First-principles data

film of P63/mmc MoS2(0001) on Fd-3m Si(100) / r2SCAN+rVV10 / W_sep 0.66 J/m^2 / shortest film–substrate distance 2.33 angstrom / interface dipole (ID) 0.39 eV
film of I4/mmm NbGa3(101) on P63/mmc PdTe(0001) / r2SCAN+rVV10 / W_sep 2.20 J/m^2 / shortest film–substrate distance 2.43 angstrom / contact potential difference -0.566 eV